DFT results

With DFT-r2SCAN, we obtain for CoIr16Si15 in Cm (remark: the magnetic order is undecided) a total magnetic moment of 0.00 μB/formula unit. With r2SCAN+U, we obtain for monoclinic ThCu<sub>3</sub>Cs<sub>2</sub>F<sub>12</sub> in C2 a total magnetic moment of 0.00 μB/formula unit. With r2SCANh, we obtain for Ti(CO3)2 in P21/c a total magnetic moment of 0.00 μB/formula unit. Calculations on monoclinic Nb<sub>4</sub>PdCo<sub>2</sub>S<sub>12</sub> in C2/m with r2SCAN+rVV10 yield a total magnetic moment of 0.00 μB/formula unit. With DFT-r2SCAN, we obtain for rhombohedral Mo<sub>4</sub>ZrU in R3m a total magnetic moment of 0.00 μB/formula unit. With DFT-r2SCAN, we obtain for orthorhombic RuTi<sub>15</sub>N<sub>8</sub> in Imm2 a total magnetic moment of 0.00 μB/formula unit. With DFT-r2SCAN, we obtain for tetragonal PdCoLaSi<sub>2</sub> in I-4m2 a total magnetic moment of 0.00 μB/formula unit. Calculations on tetragonal LaCaN<sub>4</sub> in P4/mmm with DFT-r2SCAN yield a total magnetic moment of 0.00 μB/formula unit. Calculations on tetragonal Mn<sub>2</sub>Si in P4/nmm with DFT-r2SCAN yield a total magnetic moment of 0.00 μB/formula unit. Calculations on tetragonal Hg<sub>3</sub>B<sub>2</sub>F<sub>8</sub>S<sub>2</sub> in I-4 with HSE06+D3 yield a total magnetic moment of 0.00 μB/formula unit. With DFT-r2SCAN, we obtain for triclinic Mo<sub>2</sub>GdKO<sub>8</sub> in P-1 (remark: the magnetic order is undecided) a total magnetic moment of 0.00 μB/formula unit. Calculations on orthorhombic In<sub>2</sub>BrCl in Amm2 with r2SCAN+rVV10 yield a total magnetic moment of 0.00 μB/formula unit.